[r2SCAN+rVV10] aluminum lanthanum calcium oxide glass (Al₀.₆La₀.₂₄Ca₀.₁₆O₁.₄₂) (remark: a learned potential made the glass): phonon contribution to the entropy at 300 K = 2.19 k_B per atom, E_ZPE = 76.3 meV/atom
[r2SCAN+rVV10] SiB₂.₃₆₄C₄.₉₀₉N₀.₈₁₈ glass (2.165 g/cc) (remark: a learned potential made the glass): phonon contribution to the entropy at 300 K = 0.980 k_B per atom, E_ZPE = 134 meV/atom
[r2SCAN+rVV10] S-Te-Ge glass (35 at.% Te and 15 at.% Ge, balance S) (remark: a learned potential made the glass): phonon contribution to the entropy at 300 K = 4.61 k_B per atom, E_ZPE = 33.1 meV/atom
[r2SCAN+rVV10] Hf-Ba-O glass (cation ratio Hf:Ba = 81:19) (remark: a learned potential made the glass): phonon contribution to the entropy at 300 K = 2.68 k_B per atom, E_ZPE = 63.1 meV/atom
[r2SCAN+rVV10] Se-Ge-Si glass (39 at.% Ge and 17 at.% Si, balance Se) (remark: a learned potential made the glass): phonon contribution to the entropy at 300 K = 4.29 k_B per atom, E_ZPE = 33.7 meV/atom
[r2SCAN+rVV10] SiYBON glass (21.5 at.% Si, 16 at.% Y, 2.4 at.% B, 39.1 at.% O and 21 at.% N) (remark: a learned potential made the glass): phonon contribution to the entropy at 300 K = 1.88 k_B per atom, E_ZPE = 91.1 meV/atom
[r2SCAN+rVV10] ZrYON glass (24.1 at.% Zr, 13.6 at.% Y, 49.9 at.% O and 12.5 at.% N) (remark: a learned potential made the glass): phonon contribution to the entropy at 300 K = 2.39 k_B per atom, E_ZPE = 64.9 meV/atom
[r2SCAN+rVV10] Na₂₂.₆O₅₅.₄Si₂₂ glass (remark: a learned potential made the glass): phonon contribution to the entropy at 300 K = 2.27 k_B per atom, E_ZPE = 83.8 meV/atom
[r²SCAN] non-crystalline Fe-Y-B (18 at.% Y and 15 at.% B, balance Fe) (remark: a learned potential made the glass): phonon contribution to the entropy at 300 K = 3.50 k_B per atom, E_ZPE = 41.9 meV/atom
[r2SCAN+rVV10] boron calcium oxide glass (B₀.₆₉Ca₀.₃₁O₁.₃₄₅) (remark: a learned potential made the glass): phonon contribution to the entropy at 300 K = 1.76 k_B per atom, E_ZPE = 111 meV/atom
[r2SCAN+rVV10] SiCaON glass (27.2 at.% Si, 16 at.% Ca, 29.5 at.% O and 27.3 at.% N) (remark: a learned potential made the glass): phonon contribution to the entropy at 300 K = 1.80 k_B per atom, E_ZPE = 92.6 meV/atom
[r²SCAN] non-crystalline Fe-B-Si (16 at.% B and 8 at.% Si, balance Fe) (remark: a learned potential made the glass): phonon contribution to the entropy at 300 K = 2.96 k_B per atom, E_ZPE = 48.6 meV/atom
[r²SCAN] non-crystalline Fe-P-W-Co (20 at.% P, 13 at.% W and 10 at.% Co, balance Fe) (remark: a learned potential made the glass): phonon contribution to the entropy at 300 K = 3.58 k_B per atom, E_ZPE = 38.3 meV/atom
[r2SCAN+rVV10] hafnium zirconium yttrium oxide glass (Hf₀.₆₃Zr₀.₂₇Y₀.₁O₁.₉₅) (remark: a learned potential made the glass): phonon contribution to the entropy at 300 K = 2.43 k_B per atom, E_ZPE = 66.7 meV/atom
[r2SCAN+rVV10] amorphous Si25Se60Te15 (remark: a learned potential made the glass): phonon contribution to the entropy at 300 K = 4.59 k_B per atom, E_ZPE = 34.8 meV/atom
[r2SCAN+rVV10] Hf-Al-Zr-O glass (cation ratio Hf:Al:Zr = 76:12:12) (remark: a learned potential made the glass): phonon contribution to the entropy at 300 K = 2.32 k_B per atom, E_ZPE = 69.8 meV/atom